Simulation summary

Formula  Symmetry  Theory  Softest optical mode frequency at q = 0 (negative if unstable) [1/cm]
Sr3ZnO  Pm-3m  HSE  69.76